Calculated properties

KLiUSe3 (space group P21/m) was studied in r2SCAN+rVV10, where its magnetisation equals 0.14 T and its spin polarisation at Fermi level equals 100 %.
Within r2SCAN, Cu1 Fe1 Ni1 (space group Imm2) is found to have a magnetisation of 1.24 T and a spin polarisation at Fermi level of -41 %.
Within r2SCAN, Cr1 Ge1 O6 Pt1 (space group P4_2nm) is found to have a magnetisation of 0.26 T.
Within r2SCAN, Co1 Fe2 Pt1 (space group I4/mmm) is found to have a magnetisation of 1.90 T and a spin polarisation at Fermi level of -63 %.